First-principles data

Calculations on TlAuBr₆ in P-1 with r2SCAN+rVV10 yield an effective mass of holes at 3° to the a-axis of 1.6 m₀, a hole effective mass at 16° from [011] of 5.5 m₀ and a hole effective mass at 9° from [01−1] of 11 m₀.
With PBE0, we obtain for the Mg_Hf-Y_Hf associate in HZO in Pc (chemically ordered alloy) (remark: Mg_Hf–Y_Hf(-3) can rearrange into a lower defect; Mg_Hf–Y_Hf can rearrange into a lower defect) a pair binding energy for (Mg_Hf–Y_Hf)′′′ formed from Mg_Hf′′ + Y_Hf′ (positive = bound) of -0.27 eV.
Calculations on HgBeTe₂ in I-42d with r2SCAN+rVV10 yield an energy offset between the first and second valence bands of 0.00 eV.
Calculations on TlScGeCl₆ in P312 with r2SCAN+rVV10 yield a mean atoms-in-molecules (AIM) charge on Tl of 0.80 e, a mean atoms-in-molecules (AIM) charge on Sc of 2.01 e, a mean atoms-in-molecules (AIM) charge on Ge of 1.21 e and a mean atoms-in-molecules (AIM) charge on Cl of -0.67 e.